First-principles data

[HSE06] C12H24CuN10O8 (P-1): sizes of the largest moments within atomic spheres (Cu) = 0.77 μB